orthorhombic Tl₂Pb₂InBr₇ [Imm2] | r²SCAN+rVV10 | E_hull: 109 meV atom⁻¹ | cohesive energy: 2.87 eV atom⁻¹ | volumetric mass density: 5.48 g/cm³ | E_form (SOC): -0.802 eV atom⁻¹
tetragonal ZnHfN₂ [I4₁/amd] | HSE06 | E_form: -1.08 eV atom⁻¹
orthorhombic CaCo₂Ga₃(110) [Cmcm] | r²SCAN | workfunction: 3.59 eV
C5Cl3BrOS [P21/c] | HSE06+D3 | calculated E_gap: 3.77 eV
cubic HfCoPtZn [F-43m] | r²SCAN | average spin moment per Co atom including induced moments: 1.23 μB
orthorhombic Ce₂O(PO₄)₂ [Cmce] | r²SCAN | electron effective mass m_n* (density of states): 30 m0 | N_c at 300 K: 4.1e+21 cm^-3 | CB1–CB2 separation: 0.00 eV | effective mass of a hole (m*_h): 5.3 m0 | hole DOS mass m_dh: 12 m0 | N_v at 300 K: 1.1e+21 cm^-3
rhombohedral Ta₂Fe₃Mn [R-3m] | AM05 | electronic density of states near the Fermi level (within about 0.2 eV): 1.392 states/eV per atom | spin polarisation near the Fermi level: -10.77 % | maximum site-projected spin moment: 1.516 μB
BaPd2GaSn [P4/nmm] | r²SCAN | interband contribution to ε_2 at 3 eV: 5.1 | interband contribution to ε_2 at 5 eV: 7.1
rhombohedral Li₂TiS₃ [R-3] | HSE06 | volume: 16.2 Å^3/atom
triclinic Co₃Mn₃V₂O₁₆ [P1] | r²SCAN+U | O 2p electron count per atom (filled states): 4.8 | occupied O 2p band centre relative to the VBM: -3.17 eV
GaAs, Be_Ga–Cu_Ga center | HSE06 | E_bind for (Be_Ga–Cu_Ga)⁰ from Be_Ga⁻¹ + Cu_Ga⁰ + h⁺ (> 0 is attractive): 0.04 eV | E_bind for (Be_Ga–Cu_Ga)⁻¹ from Be_Ga⁻¹ + Cu_Ga⁰ (> 0 is attractive): -0.07 eV | E_bind for (Be_Ga–Cu_Ga)⁻² from Be_Ga⁻¹ + Cu_Ga⁻¹ (> 0 is attractive): -0.26 eV | E_bind for (Be_Ga–Cu_Ga)⁻³ from Be_Ga⁻¹ + Cu_Ga⁻² (> 0 is attractive): -0.58 eV
tetragonal LiY₂AlO [P4/mmm] | r²SCAN | plasma energy: 1.86 eV | root mean square (RMS) electron velocity on the Fermi surface: 3.99 ×10⁵ m/s | ρλ: 61.8 ×10⁻¹⁶ Ω m² | smallest intraband plasma frequency: 1.59 eV | ω_p,max: 2.30 eV | ρλ product along the best axis: 45.1 ×10⁻¹⁶ Ω m²
hexagonal BaAg₄In₆ [P-6m2] | r²SCAN | E_form: -0.24 eV atom⁻¹
Dy2Se3 [Pnma] | HSE06+D3 | E_form: -2.23 eV atom⁻¹ [experimental value: Dy2Se3 (phase not stated): formation enthalpy -964 kJ/mol (direct synthesis calorimetry)]
LiNbRuSi [F-43m] | PET-OMat-S (machine-learned potential) | compression modulus: 175 GPa
orthorhombic Zr₉S [Fddd] | r²SCAN | calculated E_gap: 0.00 eV